DFT results

r2SCAN+rVV10 run on hafnium selenide HfSe5 (Cmcm) finished: density = 6.11 g/cm³, energy above competing phases = 29 meV/atom, cohesive energy = 4.12 eV/atom, states at Fermi level = 0.00 per eV per atom